Simulation summary

LaCm4N5 (I4) / r²SCAN / electrons per atom (filled shells, Cm 5f) 7.1 / band centre from the Fermi level (filled shells, Cm 5f) -2.65 eV / electrons per atom (filled shells, N 2p) 4.0 / band centre from the Fermi level (filled shells, N 2p) -2.56 eV